crystal; case; functional; frequency below which heat is carried (50%) [cm-1]; frequency below which heat is carried (90%) [cm-1]
dolomite-type MnSn(BO3)2; at 300 K; r²SCAN+U; 86; 197